With HSE06 + SOC, we obtain for p-type transport in Y2Cu2O2TeSe (P4mm) a S at carrier concentration 1e+18 cm⁻³ and T = 600 K of 656 μV/K, a S at carrier concentration 1e+19 cm⁻³ and T = 600 K of 461 μV/K, a S at carrier concentration 1e+20 cm⁻³ and T = 600 K of 285 μV/K and a S at carrier concentration 1e+21 cm⁻³ and T = 600 K of 135 μV/K.

With DFT-HSE06, we obtain for PTeSe3 (P21/m) (under 6 GPa) a calculated band gap of 0.00 eV.

Calculations on Bi3RuFe2O9 (C2/m) with DFT-r2SCAN yield a volume per atom of 12.7 Å3/atom.

With r2SCAN+rVV10, we obtain for Sr2CaInO (P4/mmm) a Ca quadrupolar coupling constant C_Q (absolute value) of 6.57 MHz, a highest nuclear quadrupole resonance frequency of calcium of 1.41 MHz, a V_zz(In) of 13.4 ×10²¹ V/m², a η_Q(In) of 0.00, an In quadrupolar coupling constant C_Q (absolute value) of 250 MHz and a highest nuclear quadrupole resonance frequency of indium of 41.7 MHz.

With r2SCAN+rVV10, we obtain for Fm-3m NaF(100) on P21 HfZrO4(001) [ferroelectric hafnia (100)] a work of interfacial separation of 0.83 J/m^2, a shortest distance across the interface of 2.17 angstrom and an interface dipole of -2.63 eV.

Calculations on CaCu5-type YCo5 with DFT-r2SCAN yield a smallest cobalt–cobalt separation d_min of 2.41 angstrom and an Y–Co nearest-neighbor distance of 2.86 angstrom.

Calculations on Rh5PtZn6 (Cmmm) with DFT-r2SCAN yield a DOS at the Fermi level of 0.40 per eV per atom.

Calculations on Li9Al4 (C2/m) with DFT-r2SCAN yield a C11 of 73.1 GPa, a C12 of -11.0 GPa, a C13 of 14.6 GPa, a C22 of 116 GPa, a C23 of 17.9 GPa and a C33 of 54.6 GPa.

With sX-LDA, we obtain for In3BP3As (Amm2) (remark: doubtful: the gap is so narrow that the bands may be crossed or inverted) a calculated band gap of 0.05 eV.

With DFT-HSE06, we obtain for V_C-mediated B_C diffusion in diamond-cubic C (q=-1, unpaired electrons: 2) an energy barrier for three-dimensional migration of 4.46 eV and a highest TS energy among impurity hops of 1.75 eV.

With DFT-r2SCAN, we obtain for BaCu2ZrS4 (I222) a ΔH_f of -1.34 eV atom⁻¹.

With r2SCAN+rVV10, we obtain for AuSn3Sb2 (Immm) a 5d-projected local density of states at the Fermi level per eV per gold atom of 0.093, a 5s-projected local density of states at the Fermi level per eV per tin atom of 0.087, a 5p-projected local density of states at the Fermi level per eV per tin atom of 0.41, a 5s-projected local density of states at the Fermi level per eV per antimony atom of 0.046 and a 5p-projected local density of states at the Fermi level per eV per antimony atom of 0.44.

Calculations on Hf2Sn (P63/mmc) with DFT-r2SCAN yield a B_0 of 121 GPa.

With DFT-r2SCAN, we obtain for the SrMnSb2(101) surface (P4/nmm) (4.1 Å thick) (remark: not the ground state) a density of states N(E) averaged over approximately E_F ± 0.2 eV of 0.324 states/eV per atom, a spin polarisation near the Fermi level of -1.63 % and a largest atomic spin magnetic moment of 3.775 μ_B.

Calculations on Fe3CrC2O4F12 (Cm) with DFT-HSE06 yield a calculated band gap of 3.79 eV.

With DFT-r2SCAN, we obtain for CuFe2O4 (P4122) a B_0 of 178 GPa.